formula & symmetry & theory & result \\
\hline
Yb(CH$_{3}$ON)$_{2}$(HCO$_{2}$)$_{3}$ & C2 & r2SCAN & C46 0.9 GPa \\
Sr2NiCuAl4 & Amm2 & r2SCAN & C44 30.4 GPa; C55 30.8 GPa; C66 64.2 GPa \\
AgMgAsO$_{4}$ & I$\bar{4}$ & r2SCAN & C16 1.8 GPa \\
Na$_{2}$NiV$_{2}$O$_{4}$F$_{6}$·2H$_{2}$O & P2$_{1}$/c & r²SCAN+U & C44 33.5 GPa; C55 17.6 GPa; C66 32.2 GPa; C15 7.1 GPa; C25 1.1 GPa; C35 3.4 GPa \\
MgIrSi & Pnma & r2SCAN & C44 56.1 GPa; C55 79.3 GPa; C66 57.7 GPa \\
YSe$_{3}$ & Cmcm & r²SCAN+rVV10 & C44 15.8 GPa; C55 70.3 GPa; C66 15.7 GPa \\
AgBSe$_{2}$ & P$\bar{1}$ & r²SCAN+rVV10 & C44 8.1 GPa; C55 5.9 GPa; C66 13.4 GPa; C14 -2.3 GPa; C15 0.7 GPa; C16 -4.5 GPa \\
TaMo & Cmmm & r2SCAN & C11 379 GPa; C12 155 GPa; C13 176 GPa; C22 315 GPa; C23 196 GPa; C33 375 GPa \\
DyFeO3 & Pnma & r²SCAN+U & C44 90.4 GPa; C55 86.0 GPa; C66 121 GPa \\
La$_{3}$Y$_{2}$Se$_{6}$ & R$\bar{3}$m & r²SCAN+rVV10 & C11 87.6 GPa; C12 26.4 GPa; C13 28.4 GPa; C33 53.6 GPa \\
MgTiIrGa & F$\bar{4}$3m & r2SCAN & C11 195 GPa; C12 146 GPa; C44 117 GPa \\
C12H10CdN2O8 & P2/c & r²SCAN+rVV10 & C46 -0.2 GPa \\